Simulation summary

r2SCAN+rVV10 with HSE06 band edges predicts that a TeO2(100) [P4_12_12]/ScNbO4(010) [P2/c] junction has a valence band step from ScNbO4 to TeO2 of 0.97 eV and a conduction band step from ScNbO4 to TeO2 of -0.05 eV.

r2SCAN with HSE06 band edges predicts that a Mn_Cu center in Cu2O (space group Pn-3m, No. 224) (remark: further charges may be stable) has a zero-phonon energy for hole capture at a centre of charge 0 of 1.44 eV, a relaxation energy for hole capture in charge state 0 of 0.09 eV, a peak emission energy E_em for hole capture at charge 0 (if radiative) of 1.34 eV and an emission FWHM at 300 K for hole capture in charge state 0 of 0.16 eV.

Measurements on Pd3Te2 (Cmcm) find a density of 9.87 g/cm³ (Rh3Te2 type, X-ray density, X-ray diffraction). r2SCAN meta-GGA gives Pd3Te2 (space group Cmcm, No. 63) a lattice constant a of 3.897 Å, a lattice parameter b of 12.77 Å, a lattice parameter c of 7.980 Å, a calculated density of 9.612 g/cm^3 and a mean nearest-neighbor separation of 2.713 Å.

HSE06 hybrid DFT predicts that Zn5CdS4Se2 (space group P3m1, No. 156) (applied [11-20]–[1-100] shear of +1.12%) (remark: without LO-TO splitting) has a highest Γ-point phonon frequency of 333 cm^-1.

r2SCAN meta-GGA gives BiInMg4 (space group P4/mmm, No. 123) a rigidity modulus of 28.1 GPa, a Young's modulus of 68.4 GPa, a Poisson's ratio σ of 0.22, a calculated density of 4.35 g/cm^3, a bulk modulus of elasticity of 40.3 GPa and a universal anisotropy of 0.06.

r2SCAN meta-GGA predicts that Pd2BaGe2 (space group Cmcm, No. 63) has an electric field gradient V_zz at Ba of -13.2 ×10²¹ V/m², a Ba quadrupolar asymmetry parameter η_Q of 0.80, an abs(C_Q) for Ba of 75.1 MHz, a highest NQR transition frequency for Ba of 41.4 MHz, an electric field gradient V_zz at Pd of 8.31 ×10²¹ V/m² and a Pd quadrupolar asymmetry parameter η_Q of 0.59.

r2SCAN shifted to the HSE06 gap gives Bi2TlLi4K (space group P4/mmm, No. 123) a theoretical offset of the absorption onset above the band gap of 0.36 eV, a direct absorption onset at α = 10 μm⁻¹ of 0.82 eV, a 589 nm absorption coefficient due to k-conserving transitions of 62 per μm and a theoretical maximum power conversion efficiency of a 0.5 μm thick solar cell from direct absorption of 2.3 %.

BLYP gives BaHo2CuO5 (space group Pnma) (remark: in its own antiferromagnetic order; 4f moments left out) a magnetic moment of 0.00 μ_B/atom.

r2SCAN+rVV10 gives orthorhombic GeS2 (absolute temperature 600 K) a lattice thermal conductivity κ_L of an individual 100 nm crystallite along the a axis of 0.70 W/(m K), a single-grain lattice thermal conductivity κ_l (b axis, 100 nm grain) of 0.62 W/(m K) and a κ_L ∥ c (within one 100 nm grain) of 0.33 W/(m K).

Boltzmann equation in PET-OMat, on a structure that the potential relaxed and DFT didn't predicts that ZnTeO3 (space group Pbca, No. 61) (temperature: 300) has a mean LTC at 300 K (phonon Boltzmann equation, machine-learned force field) of 1.01 W/(m K), a lattice thermal conductivity (LTC) along the highest-LTC direction, MLFF-based BTE, 300 K of 1.18 W/(m K), a smallest eigenvalue of κ_lat (ML potential, phonon BTE, T = 300 K) of 0.76 W/(m K), a κ_L anisotropy (max/min) at 300 K from the phonon BTE with an ML potential of 1.55, a directionally averaged lattice thermal conductivity κ_L of the isotopically pure crystal at 300 K from the phonon BTE with an ML potential of 1.01 W/(m K) and an average fractional linewidth Γ/ω at T = 300 K from the phonon BTE with an ML potential of 5.81 %.

r2SCAN+rVV10 gives TlK5Br6 (space group C2/m, No. 12) a stiffness coefficient c11 of 29.8 GPa, a stiffness coefficient c12 of 10.0 GPa, a stiffness coefficient c13 of 15.4 GPa, a stiffness coefficient c22 of 29.7 GPa, a stiffness coefficient c23 of 15.4 GPa and a stiffness coefficient c33 of 24.2 GPa.

r2SCAN meta-GGA predicts that LaBO3 (space group Pnma, No. 62) has an enthalpy of formation of -3.34 eV per atom.

DFT (PBEsol) gives Sc3AlN4 (space group Pm-3m) (-1.5% uniaxial strain along [001]) an atomic volume of 10.5 Å3/atom.

HSE06 + SOC predicts that free holes in MnKO4 (space group Pnma, No. 62) (remark: The holes are so heavy that they may hop rather than move in bands, which the calculation assumes) has a thermoelectric power (TEP) at 600 K with doping of 1e+18 per cubic centimetre of 812 μV/K, a thermoelectric power (TEP) at 600 K with doping of 1e+19 per cubic centimetre of 614 μV/K, a thermoelectric power (TEP) at 600 K with doping of 1e+20 per cubic centimetre of 415 μV/K and a thermoelectric power (TEP) at 600 K with doping of 1e+21 per cubic centimetre of 220 μV/K.

vdW-DF-cx predicts that the (20-1) surface of Zr2TaTe6 (space group C2/m) has a vacuum work function of 4.77 eV.

r2SCAN+U predicts that Cr2Al4Zn3O12 (space group C2/m, No. 12) has a stiffness coefficient c11 of 374 GPa, a stiffness coefficient c12 of 106 GPa, a stiffness coefficient c13 of 140 GPa, a stiffness coefficient c22 of 355 GPa, a stiffness coefficient c23 of 149 GPa and a stiffness coefficient c33 of 348 GPa.